{"formula": "YRhBN", "sg": "P4/nmm", "xc": "r2SCAN", "2p-projected electron count per N site in the occupied bands": 4.1, "centre of gravity of the occupied N 2p states with respect to the Fermi energy [eV]": -4.49}
{"formula": "tetragonal V4GaAl4", "sg": "I4/mmm, #139", "xc": "r2SCAN", "3p-projected electron count per Al site in the occupied bands": 2.3, "centre of gravity of the occupied Al 3p states with respect to the Fermi energy [eV]": -4.13}
{"formula": "orthorhombic Ti3CTe", "sg": "Cmcm, #63", "xc": "r2SCAN", "3d-projected electron count per Ti site in the occupied bands": 3.0, "centre of gravity of the occupied Ti 3d states with respect to the Fermi energy [eV]": -2.22, "2p-projected electron count per C site in the occupied bands": 3.4, "centre of gravity of the occupied C 2p states with respect to the Fermi energy [eV]": -3.65, "5s-projected electron count per Te site in the occupied bands": 1.6, "centre of gravity of the occupied Te 5s states with respect to the Fermi energy [eV]": -13.33}
{"formula": "Zr4SnC2P", "sg": "P-6m2", "xc": "r2SCAN", "4d-projected electron count per Zr site in the occupied bands": 2.9, "5s-projected electron count per Sn site in the occupied bands": 1.5, "centre of gravity of the occupied Sn 5s states with respect to the Fermi energy [eV]": -7.49, "5p-projected electron count per Sn site in the occupied bands": 2.8, "centre of gravity of the occupied Sn 5p states with respect to the Fermi energy [eV]": -2.73, "2p-projected electron count per C site in the occupied bands": 3.3}
{"formula": "orthorhombic TlSr2FeO5", "sg": "Cmc2_1, #36", "xc": "r2SCAN+U", "2p-projected electron count per O site in the occupied bands": 5.2, "O 2p-band center vs. VBM (occupied states) [eV]": -1.78}
{"formula": "tetragonal Ba2SrPd4Sn3", "sg": "P-4m2, #115", "xc": "r2SCAN", "5p-projected electron count per Ba site in the occupied bands": 6.0, "centre of gravity of the occupied Ba 5p states with respect to the Fermi energy [eV]": -13.76, "4d-projected electron count per Pd site in the occupied bands": 9.5, "centre of gravity of the occupied Pd 4d states with respect to the Fermi energy [eV]": -2.95, "5s-projected electron count per Sn site in the occupied bands": 1.6, "centre of gravity of the occupied Sn 5s states with respect to the Fermi energy [eV]": -7.33}
{"formula": "RbAcSiSe4", "sg": "P21/m", "xc": "r2SCAN+rVV10", "4p-projected electron count per Se site in the occupied bands": 4.6, "Se 4p-band center vs. VBM (occupied states) [eV]": -1.80}
{"formula": "orthorhombic Y3Au4Zn4", "sg": "Immm, #71", "xc": "r2SCAN", "4d-projected electron count per Y site in the occupied bands": 2.3, "centre of gravity of the occupied Y 4d states with respect to the Fermi energy [eV]": -2.52, "5d-projected electron count per Au site in the occupied bands": 9.7, "centre of gravity of the occupied Au 5d states with respect to the Fermi energy [eV]": -5.06, "3d-projected electron count per Zn site in the occupied bands": 10, "centre of gravity of the occupied Zn 3d states with respect to the Fermi energy [eV]": -7.49}
{"formula": "tetragonal YAgAs2", "sg": "I4/mmm, #139", "xc": "r2SCAN", "4d-projected electron count per Y site in the occupied bands": 2.0, "4d-projected electron count per Ag site in the occupied bands": 9.8, "centre of gravity of the occupied Ag 4d states with respect to the Fermi energy [eV]": -4.67, "4s-projected electron count per As site in the occupied bands": 1.6, "centre of gravity of the occupied As 4s states with respect to the Fermi energy [eV]": -10.68, "4p-projected electron count per As site in the occupied bands": 3.7}
{"formula": "orthorhombic TlCuSc2S4", "sg": "Cmcm, #63", "xc": "r2SCAN", "6s-projected electron count per Tl site in the occupied bands": 1.9, "Tl 6s-band center vs. VBM (occupied states) [eV]": -4.58, "6p-projected electron count per Tl site in the occupied bands": 1.0, "3d-projected electron count per Cu site in the occupied bands": 9.7, "Cu 3d-band center vs. VBM (occupied states) [eV]": -2.53, "3d-projected electron count per Sc site in the occupied bands": 1.6}
{"formula": "tetragonal Y5Pt2In", "sg": "I4/mcm, #140", "xc": "r2SCAN", "5p-projected electron count per In site in the occupied bands": 2.8, "centre of gravity of the occupied In 5p states with respect to the Fermi energy [eV]": -1.51}
{"formula": "cubic Rb2AgPbF6", "sg": "Fm-3m, #225", "xc": "r2SCAN", "6p-projected electron count per Pb site in the occupied bands": 0.7, "centre of gravity of the occupied Pb 6p states with respect to the Fermi energy [eV]": -5.22, "2p-projected electron count per F site in the occupied bands": 5.7, "centre of gravity of the occupied F 2p states with respect to the Fermi energy [eV]": -4.18}
{"formula": "cubic NiIrCuGa", "sg": "F-43m, #216", "xc": "r2SCAN", "4s-projected electron count per Ga site in the occupied bands": 1.2, "centre of gravity of the occupied Ga 4s states with respect to the Fermi energy [eV]": -7.64, "4p-projected electron count per Ga site in the occupied bands": 2.5, "centre of gravity of the occupied Ga 4p states with respect to the Fermi energy [eV]": -4.33}
{"formula": "tetragonal Co2NiPtN", "sg": "P4/mmm, #123", "xc": "r2SCAN", "2p-projected electron count per N site in the occupied bands": 4.4, "centre of gravity of the occupied N 2p states with respect to the Fermi energy [eV]": -6.76}
{"formula": "CsRbMoSeS2", "sg": "C2/m", "xc": "r2SCAN+rVV10", "4p-projected electron count per Se site in the occupied bands": 4.8, "Se 4p-band center vs. VBM (occupied states) [eV]": -2.80, "3p-projected electron count per S site in the occupied bands": 4.7, "S 3p-band center vs. VBM (occupied states) [eV]": -3.73}
{"formula": "monoclinic C13H11ClN2O2", "sg": "P2_1, #4", "xc": "r2SCAN+rVV10", "2p-projected electron count per C site in the occupied bands": 2.7, "C 2p-band center vs. VBM (occupied states) [eV]": -5.08, "1s-projected electron count per H site in the occupied bands": 0.7, "H 1s-band center vs. VBM (occupied states) [eV]": -5.40, "2p-projected electron count per O site in the occupied bands": 4.3, "O 2p-band center vs. VBM (occupied states) [eV]": -4.13}
{"formula": "monoclinic ScPdAu6", "sg": "C2/m, #12", "xc": "r2SCAN", "3d-projected electron count per Sc site in the occupied bands": 1.8, "centre of gravity of the occupied Sc 3d states with respect to the Fermi energy [eV]": -3.11, "4d-projected electron count per Pd site in the occupied bands": 9.5, "centre of gravity of the occupied Pd 4d states with respect to the Fermi energy [eV]": -2.12, "5d-projected electron count per Au site in the occupied bands": 9.7, "centre of gravity of the occupied Au 5d states with respect to the Fermi energy [eV]": -4.57}
{"formula": "Pd3Bi", "sg": "Pmma", "xc": "r2SCAN", "4d-projected electron count per Pd site in the occupied bands": 9.4, "centre of gravity of the occupied Pd 4d states with respect to the Fermi energy [eV]": -2.62, "6s-projected electron count per Bi site in the occupied bands": 1.7, "centre of gravity of the occupied Bi 6s states with respect to the Fermi energy [eV]": -11.20, "6p-projected electron count per Bi site in the occupied bands": 3.0, "centre of gravity of the occupied Bi 6p states with respect to the Fermi energy [eV]": -4.25}
{"formula": "Sc3Ru3GeAs2", "sg": "P-62m", "xc": "r2SCAN", "4p-projected electron count per Ge site in the occupied bands": 2.8, "centre of gravity of the occupied Ge 4p states with respect to the Fermi energy [eV]": -4.09, "4s-projected electron count per As site in the occupied bands": 1.5, "centre of gravity of the occupied As 4s states with respect to the Fermi energy [eV]": -11.96, "4p-projected electron count per As site in the occupied bands": 3.9, "centre of gravity of the occupied As 4p states with respect to the Fermi energy [eV]": -4.05}
{"formula": "ZrAgZn17", "sg": "R3m", "xc": "r2SCAN", "4d-projected electron count per Zr site in the occupied bands": 3.9, "centre of gravity of the occupied Zr 4d states with respect to the Fermi energy [eV]": -1.85, "4d-projected electron count per Ag site in the occupied bands": 9.9, "centre of gravity of the occupied Ag 4d states with respect to the Fermi energy [eV]": -5.13, "3d-projected electron count per Zn site in the occupied bands": 10, "centre of gravity of the occupied Zn 3d states with respect to the Fermi energy [eV]": -7.96}
{"formula": "orthorhombic Yb2AlGe3", "sg": "Pnma, #62", "xc": "r2SCAN", "4s-projected electron count per Ge site in the occupied bands": 1.2, "centre of gravity of the occupied Ge 4s states with respect to the Fermi energy [eV]": -8.61, "4p-projected electron count per Ge site in the occupied bands": 2.8, "centre of gravity of the occupied Ge 4p states with respect to the Fermi energy [eV]": -2.80}
{"formula": "rhombohedral BaAlF6", "sg": "R-3m, #166", "xc": "r2SCAN", "5p-projected electron count per Ba site in the occupied bands": 5.9, "centre of gravity of the occupied Ba 5p states with respect to the Fermi energy [eV]": -8.10, "3p-projected electron count per Al site in the occupied bands": 0.5, "centre of gravity of the occupied Al 3p states with respect to the Fermi energy [eV]": -2.86, "2p-projected electron count per F site in the occupied bands": 5.6, "centre of gravity of the occupied F 2p states with respect to the Fermi energy [eV]": -1.60}
{"formula": "orthorhombic NiSnGe", "sg": "Pnma, #62", "xc": "r2SCAN", "3d-projected electron count per Ni site in the occupied bands": 8.9, "centre of gravity of the occupied Ni 3d states with respect to the Fermi energy [eV]": -2.40, "5s-projected electron count per Sn site in the occupied bands": 1.4, "centre of gravity of the occupied Sn 5s states with respect to the Fermi energy [eV]": -7.87, "5p-projected electron count per Sn site in the occupied bands": 2.6, "centre of gravity of the occupied Sn 5p states with respect to the Fermi energy [eV]": -4.19}
{"formula": "monoclinic Cs11Tl6Cl29", "sg": "C2/m, #12", "xc": "r2SCAN+rVV10", "5p-projected electron count per Cs site in the occupied bands": 6.0, "Cs 5p-band center vs. VBM (occupied states) [eV]": -5.86, "6s-projected electron count per Tl site in the occupied bands": 1.0, "Tl 6s-band center vs. VBM (occupied states) [eV]": -5.69, "6p-projected electron count per Tl site in the occupied bands": 1.4, "3p-projected electron count per Cl site in the occupied bands": 5.5}
{"formula": "orthorhombic TlBa2Cu2CmO7", "sg": "Pmm2, #25", "xc": "r2SCAN+U", "2p-projected electron count per O site in the occupied bands": 5.1, "O 2p-band center vs. VBM (occupied states) [eV]": -2.72}
{"formula": "tetragonal Cu2CrSiS4", "sg": "I-42m, #121", "xc": "r2SCAN", "3d-projected electron count per Cu site in the occupied bands": 9.7, "Cu 3d-band center vs. VBM (occupied states) [eV]": -2.20, "3d-projected electron count per Cr site in the occupied bands": 4.7, "Cr 3d-band center vs. VBM (occupied states) [eV]": -1.91, "3p-projected electron count per Si site in the occupied bands": 2.2, "3p-projected electron count per S site in the occupied bands": 4.8}
{"formula": "triclinic Na2Tc3O7", "sg": "P-1, #2", "xc": "r2SCAN", "4d-projected electron count per Tc site in the occupied bands": 4.9, "Tc 4d-band center vs. VBM (occupied states) [eV]": -3.92, "2p-projected electron count per O site in the occupied bands": 4.9, "O 2p-band center vs. VBM (occupied states) [eV]": -4.43}
{"formula": "monoclinic Sc8IrAu2", "sg": "C2/m, #12", "xc": "r2SCAN", "3d-projected electron count per Sc site in the occupied bands": 1.9, "centre of gravity of the occupied Sc 3d states with respect to the Fermi energy [eV]": -1.60, "5d-projected electron count per Ir site in the occupied bands": 8.1, "centre of gravity of the occupied Ir 5d states with respect to the Fermi energy [eV]": -3.21, "5d-projected electron count per Au site in the occupied bands": 9.5, "centre of gravity of the occupied Au 5d states with respect to the Fermi energy [eV]": -5.39}
{"formula": "tetragonal Pd15CuIn4", "sg": "P4/mmm, #123", "xc": "r2SCAN", "5p-projected electron count per In site in the occupied bands": 1.9, "centre of gravity of the occupied In 5p states with respect to the Fermi energy [eV]": -3.65}
{"formula": "hexagonal SmNiIn", "sg": "P-62m, #189", "xc": "r2SCAN", "5d-projected electron count per Sm site in the occupied bands": 2.3, "centre of gravity of the occupied Sm 5d states with respect to the Fermi energy [eV]": -2.06, "3d-projected electron count per Ni site in the occupied bands": 8.9, "centre of gravity of the occupied Ni 3d states with respect to the Fermi energy [eV]": -1.61, "5s-projected electron count per In site in the occupied bands": 1.1, "centre of gravity of the occupied In 5s states with respect to the Fermi energy [eV]": -5.81}
{"formula": "Sc6Co2Ru", "sg": "Immm", "xc": "r2SCAN", "3d-projected electron count per Sc site in the occupied bands": 1.9, "centre of gravity of the occupied Sc 3d states with respect to the Fermi energy [eV]": -1.50, "3d-projected electron count per Co site in the occupied bands": 8.0, "centre of gravity of the occupied Co 3d states with respect to the Fermi energy [eV]": -1.74, "4d-projected electron count per Ru site in the occupied bands": 7.6, "centre of gravity of the occupied Ru 4d states with respect to the Fermi energy [eV]": -1.90}
{"formula": "tetragonal La2Pd3AuP4", "sg": "P-4m2, #115", "xc": "r2SCAN", "5d-projected electron count per La site in the occupied bands": 2.1, "centre of gravity of the occupied La 5d states with respect to the Fermi energy [eV]": -3.33, "4f-projected electron count per La site in the occupied bands": 0.2, "centre of gravity of the occupied La 4f states with respect to the Fermi energy [eV]": -2.15, "4d-projected electron count per Pd site in the occupied bands": 9.1, "centre of gravity of the occupied Pd 4d states with respect to the Fermi energy [eV]": -4.01}